DFT results

Li4AuCl3 in Pm-3m was studied in AM05, where its cell volume (Z = 1) equals 142.5 Å³.

Within DFT (r2SCAN), Sc3Ni2Si in Fd-3m is found to have a volume of the conventional unit cell (96 atoms) of 1548 Å³.

TiN was studied in hybrid DFT (HSE06), where its cell volume V (Z = 4) equals 74.44 Å³.

Within r2SCAN+rVV10, triclinic C6H6CdN4 in P-1, triclinic is found to have a unit cell volume (Z = 4) of 815.3 Å³ and a volume per atom of 11.99 Å³.

Within LAK, AuInTe2 in I-42d is found to have a unit cell volume (Z = 4) of 564.8 Å³.

monoclinic Cd3ZnBa4O4Se4 in Pm, monoclinic was studied in MACE-MPA-0 (machine-learned potential), where its volume of the unit cell equals 398.3 Å³ and its number of formula units Z equals 1.

tetragonal Pt2Th in I4/mmm, tetragonal was studied in PET-OMat-S (machine-learned potential), where its cell volume equals 256.2 Å³, its number of atoms in the cell equals 12 and its volume per atom equals 21.35 Å³.

Within DFT (PBEsol), hexagonal BiTeF in P6_3mc, hexagonal is found to have a volume of the conventional unit cell of 160.5 Å³ and a number of atoms in the cell of 6.

Within DFT (r2SCAN), rhombohedral Rh3Mg2Ge2 in R-3m, rhombohedral is found to have a conventional cell volume (hexagonal axes) of 329.6 Å³ and a number of formula units Z of 3.

rhombohedral MoB6O12 in R-3, rhombohedral was studied in r2SCAN+rVV10, where its unit cell volume (hexagonal axes, 57 atoms) equals 709.6 Å³ and its volume per atom equals 12.45 Å³.

wurtzite InP was studied in DFT (LDA), where its cell volume V (4 atoms) equals 98.84 Å³.

cubic Pd12W in Im-3, cubic was studied in DFT (PBEsol), where its cell volume V equals 393.5 Å³ and its number of atoms in the cell equals 26.

orthorhombic AgCs2F6 in Cmc2_1, orthorhombic was studied in r2SCAN+rVV10, where its unit cell volume equals 678.2 Å³ and its number of formula units Z equals 4.

rhombohedral CaC3 in R-3m, rhombohedral was studied in r2SCAN+rVV10, where its volume of the unit cell (hexagonal axes, Z = 12) equals 729.1 Å³.

B19 PtV was studied in hybrid DFT (HSE06), where its unit cell volume (Z = 2) equals 55.25 Å³.

Within DFT (r2SCAN), La3Dy in I4/mmm is found to have a unit-cell volume (8 atoms) of 286.2 Å³ and a volume per atom of 35.77 Å³.